| crystal | symmetry | functional | remark | high-frequency dielectric constant | real part of the refractive index | double refraction | optical reflectivity at photon energies below E_g | optical polarizability [Å³ per formula unit] | maximum polar LO phonon wavenumber [cm⁻¹] |
|---|---|---|---|---|---|---|---|---|---|
| TaSr2O3N | Immm, no. 71 | r²SCAN | has imaginary modes | 5.30 | 2.30 | 0.508 | 0.156 | 14.5 | 811 |